Calculated properties

We ran PBEsol+DMFT on CoIrGe₂ in Pmn2₁ and found that its linear specific heat coefficient γ is 8.836 mJ/(mol K²).
When Y₆Ru₅Au in Immm is calculated with r²SCAN, the energy above hull (E_hull) is 17 meV/atom, the atomisation energy per atom is 5.39 eV per atom, the DOS at the Fermi level is 0.51 per eV per atom, the bare electronic specific heat coefficient γ is 14.4 mJ/(mol K²), the density is 8.53 g cm⁻³ and the formation energy E_f calculated with spin–orbit coupling (SOC) is -0.426 eV per atom.
We ran r²SCAN on Ni₄Rh₄Zn in I4/mmm and found that its energy above hull (E_hull) is 55 meV/atom, its atomisation energy per atom is 4.69 eV per atom, its DOS at the Fermi level is 0.73 per eV per atom, its bare electronic specific heat coefficient γ is 15.57 mJ/(mol K²) and its density is 10.49 g cm⁻³.
We ran r²SCAN on YScGa₂ in Amm2 and found that its energy above hull (E_hull) is 31 meV/atom, its atomisation energy per atom is 4.16 eV per atom, its DOS at the Fermi level is 0.61 per eV per atom, its bare electronic specific heat coefficient γ is 5.76 mJ/(mol K²) and its density is 5.16 g cm⁻³.
We ran PBEsol+DMFT on LaCoAs₂ in P4/nmm (using the LaCoSb₂ cell parameters) and found that its linear specific heat coefficient γ is 19.072 mJ/(mol K²).
We ran PBEsol+DMFT on CoNi₃Cu₂ in P-3m1 and found that its linear specific heat coefficient γ is 123.24 mJ/(mol K²).
When RhAg₃Zn₄ in P4/mmm is calculated with r²SCAN, the energy above hull (E_hull) is 48 meV/atom, the atomisation energy per atom is 2.65 eV per atom, the DOS at the Fermi level is 0.25 per eV per atom, the bare electronic specific heat coefficient γ is 4.72 mJ/(mol K²) and the density is 9.56 g cm⁻³.
We ran PET-OMAD-S (machine-learned potential) on BeHgS₂ in R3m and found that its standard entropy at 298.15 K is 119.40 J/(mol K).